According to r²SCAN+U+rVV10, Ta2MoO7 in P1 has a net magnetic moment of 0.0 μB per atom.

According to TASK, Sr2CoTaO6 in Fm-3m has a median energy of the optical transitions of 6.554 eV.

According to r²SCAN+rVV10, Tl3La2NpSe6 in C2/m, No. 12 has an electron density of states mass of 3.0 m_e, an effective density of conduction states at 300 K of 1.3e+20 per cm³, a distance to the next conduction band of its spin of 0.04 eV, a hole mass of 11 m_e, a hole density of states mass of 7.0 m_e and an effective density of valence states at 300 K of 4.7e+20 per cm³.

According to r²SCAN+rVV10, La6AsP2Se3 in C2/m, No. 12 has a formation energy of -2.1 eV per atom.

At the HSE level, Ba2CdAl2O6 in C2/m shows a lowest optical phonon at the zone centre (negative if imaginary) of -47.96 cm⁻¹.

At the r²SCAN level, α-YPS (+1% [001] uniaxial strain) shows a static dielectric constant of 13.

At the r²SCAN shifted to the HSE06 gap level, Na2ZrSiO5 in P2_1/c, No. 14 shows a refractive index at long wavelengths of 1.73, an electronic permittivity of 3.00, a refractive index at 589 nm of 1.76, a birefringence at long wavelengths of 0.031, a birefringence at 589 nm of 0.035 and a Abbe number of 42. In the lab, Na2ZrSiO5 (phase not stated) shows a refractive index of 1.79 (at 589 nm, middle principal value).

According to r²SCAN+rVV10, Tl3Pa2PuTe6 in C2/m, No. 12 has an electrons per atom (filled shells, Pu 6d) of 2.0, an electrons per atom (filled shells, Pu 5f) of 5.6, a band centre from the valence band top (filled shells, Pu 5f) of -0.80 eV, an electrons per atom (filled shells, Te 5s) of 1.6, a band centre from the valence band top (filled shells, Te 5s) of -11.68 eV and an electrons per atom (filled shells, Te 5p) of 4.3.